## PbCoIO₆ (space group P312, no. 149)
r²SCAN+rVV10 results
unit-cell volume: 118.9 Å³
number of atoms in the cell: 9

## LuCuPI (space group P3m1)
DFT-PBEsol results
unit-cell volume (Z = 1): 100.1 Å³

## Pd₆ZnBi (space group P4/mmm, no. 123)
DFT-r2SCAN results
unit-cell volume: 126.9 Å³
number of formula units Z: 1
volume per atom: 15.86 Å³

## KNa₂B₃O₆ (space group P-1, no. 2)
DFT-r2SCAN results
unit-cell volume (24 atoms): 294.2 Å³

## Y₂CuAl₃ (space group Cm, no. 8)
DFT-r2SCAN results
unit-cell volume: 243.4 Å³
number of atoms in the cell: 12
volume per atom: 20.28 Å³

## CdTeO₂F₂ (space group I4₁md, no. 109)
r²SCANh results
unit-cell volume: 374.2 Å³
number of atoms in the cell: 24

## rutile molybdenum dioxide
DFT-PBEsol results
unit-cell volume: 65.06 Å³
number of formula units Z: 2

## Mg4ZnO5 (space group R3m)
DFT-PBEsol results
unit-cell volume (hexagonal axes): 357.4 Å³
number of formula units Z: 3